Within r²SCAN, rhombohedral Pd$_2$Cu$_2$Sb (No. 166) is found to have an unscreened intraband plasma energy of 6.86 eV, a smallest principal Drude plasma energy ħω_p of 5.79 eV, a lowest plasmon energy of 13.29 eV, a LSPR quality factor −ε′/ε″ (λ = 633 nm) of 0.70, a percentage of solar radiation absorbed by an opaque slab of 34 % and a luminous transmittance of a 10 nm thick film of 46 %. L12 Cu$_3$Zn was studied in r²SCAN, where its unscreened intraband plasma energy equals 8.99 eV, its lowest plasmon energy equals 10.53 eV, its LSPR quality factor −ε′/ε″ (λ = 633 nm) equals 3.4, its percentage of solar radiation absorbed by an opaque slab equals 17 %, its luminous transmittance of a 10 nm thick film equals 48 % and its mean ε2 over 800–2500 nm (interband only, no Drude term) equals 7.2. SrYAg2 (P4/mmm) was studied in r²SCAN, where its unscreened intraband plasma energy equals 4.77 eV, its smallest principal Drude plasma energy ħω_p equals 4.33 eV, its lowest plasmon energy equals 10.83 eV, its LSPR quality factor −ε′/ε″ (λ = 633 nm) equals 0.28, its percentage of solar radiation absorbed by an opaque slab equals 40 % and its luminous transmittance of a 10 nm thick film equals 51 %. Cu2Au8Ga (C2/m) was studied in r²SCAN, where its unscreened intraband plasma energy equals 6.97 eV, its smallest principal Drude plasma energy ħω_p equals 6.77 eV, its LSPR quality factor −ε′/ε″ (λ = 633 nm) equals 1.4, its percentage of solar radiation absorbed by an opaque slab equals 24 %, its luminous transmittance of a 10 nm thick film equals 40 % and its hyperbolic bandwidth equals 0.00 eV. Within r²SCAN, AcMg6In2 (P4/mmm) is found to have an unscreened intraband plasma energy of 4.81 eV, a smallest principal Drude plasma energy ħω_p of 4.66 eV, a lowest plasmon energy of 11.27 eV, a LSPR quality factor −ε′/ε″ (λ = 633 nm) of 0.77, a percentage of solar radiation absorbed by an opaque slab of 27 % and a luminous transmittance of a 10 nm thick film of 18 %. Within r²SCAN, cubic ScIrSb (No. 216) is found to have an unscreened intraband plasma energy of 4.44 eV, a lowest plasmon energy of 1.42 eV, a transparency window width above the plasmon energy of 0.00 eV, a percentage of solar radiation absorbed by an opaque slab of 56 %, a luminous transmittance of a 10 nm thick film of 48 % and a mean ε2 over 800–2500 nm (interband only, no Drude term) of 8.2. orthorhombic La$_2$IrCuGe$_4$ (No. 38) was studied in r²SCAN, where its unscreened intraband plasma energy equals 3.46 eV, its smallest principal Drude plasma energy ħω_p equals 2.08 eV, its lowest plasmon energy equals 15.27 eV, its LSPR quality factor −ε′/ε″ (λ = 633 nm) equals 0.01, its percentage of solar radiation absorbed by an opaque slab equals 45 % and its luminous transmittance of a 10 nm thick film equals 30 %. orthorhombic Nb$_{12}$WSn$_3$ (No. 47) was studied in r²SCAN, where its unscreened intraband plasma energy equals 2.72 eV, its smallest principal Drude plasma energy ħω_p equals 2.55 eV, its lowest plasmon energy equals 19.97 eV, its LSPR quality factor −ε′/ε″ (λ = 633 nm) equals 0.18, its percentage of solar radiation absorbed by an opaque slab equals 36 % and its luminous transmittance of a 10 nm thick film equals 18 %.